tetragonal lanthanum bismuth selenide (La<sub>4</sub>BiSe<sub>3</sub>) (I4/mmm, tetragonal); r2SCAN+rVV10; (ρλ)_max (worst transport axis) 20.3 ×10⁻¹⁶ Ω m²
orthorhombic Mn<sub>3</sub>NP (Cmcm, orthorhombic), ferromagnetic (100) sheets with alternating magnetization; HSE06; magnetic moment 0.00 μB/atom